Calculated properties

When Ag2HgGeSe4 (space group I-4) (carriers: holes, per-atom: 0.1) is calculated with r²SCAN, the superconducting temperature with 0.1 holes per atom in r2SCAN is 1.2 K, the superconducting temperature by anisotropic theory with 0.1 holes per atom in r2SCAN is 1.3 K, the electron-phonon coupling λ with 0.1 holes per atom in r2SCAN is 0.56 and the logarithmic mean energy of the phonons that couple with 0.1 holes per atom in r2SCAN is 6.8 meV.